Computed values

YSi2 in Fm-3m was studied in HISS, where its unit cell volume equals 282.9 Å³ and its number of formula units Z equals 4. Within PET-OMat-S (machine-learned potential), Li<sub>3</sub>SbTe<sub>4</sub> in Fmm2, No. 42 is found to have a unit cell volume (Z = 4) of 1055 Å³ and a volume per atom of 32.96 Å³. Within GFN1-xTB (tight binding), B8N7As in Fmm2 is found to have a unit cell volume (64 atoms) of 626.8 Å³. Within GGA-PBEsol, sanguite (potassium trichlorocuprate(II)) in P2<sub>1</sub>/c, No. 14 (remark: not the ground state) is found to have a unit cell volume (Z = 4) of 472.9 Å³.